Q: What does r2SCAN meta-GGA give for Au8GaSi2 [C2/m]?
A: The ΔE_hull is 47 meV/atom, the atomisation energy per atom is 3.61 eV/atom, the DOS at EF is 0.25 per eV per atom, the Sommerfeld constant without mass enhancement is 6.4 mJ/(mol K²), the density ρ is 14.4 g cm⁻³ and the heat of formation with spin-orbit effects included is -0.023 eV/atom.